manganese copper nitride (space group P-4m2, No. 115) | r2SCAN | N(E) within ~0.4 eV of E<sub>F</sub> 0.516 states/eV per atom | highest Γ-point phonon frequency of the simulation cell 672.2 cm-1 | largest single-site spin moment (m<sub>max</sub>) 3.361 μ_B; vs measured: Mn3CuN (tetragonal, P4/mmm): ordered moment = 1.12 μB (for Mn, Mn III site, approximate)
Ca2Ni3As4 (space group P4mm), P substituting for As (5-fold site), 1 in 16 | r2SCAN+SOC | N(E) within ~0.4 eV of E<sub>F</sub> 0.516 states/eV per atom
Ag3 Au12 Cu1 (space group P4/mmm, No. 123), neutral vacant gold site (Va<sub>Au</sub>) (site 3 of 5), 32 atoms/cell | PBEsol | N(E) within ~0.4 eV of E<sub>F</sub> 0.300 states/eV per atom
ordered Ta<sub>0.375</sub>Nb<sub>0.625</sub> (space group Im-3m, No. 229) | HSE12+SOC | N(E) within ~0.4 eV of E<sub>F</sub> 1.074 states/eV per atom